Calculated properties

Within r2SCAN, CaFe4B4 (space group P42/n) is found to have a shear modulus G of 126 GPa, a tensile modulus of 298 GPa, a Poisson's coefficient ν of 0.18, a density ρ of 5.35 g cm⁻³, a bulk modulus (K) of 156 GPa and a universal anisotropy index (5G_V/GR + KV/KR − 6) of 0.33. Mg31ZnO32 (space group Pm-3m) was studied in r2SCAN, where its average linear thermal expansion coefficient at 100 K equals 2.6 ppm/K, its average linear thermal expansion coefficient at 200 K equals 8.0 ppm/K, its average linear thermal expansion coefficient at 300 K equals 10.8 ppm/K, its average linear thermal expansion coefficient at 400 K equals 12.1 ppm/K, its average linear thermal expansion coefficient at 500 K equals 12.8 ppm/K and its average linear thermal expansion coefficient at 700 K equals 13.5 ppm/K.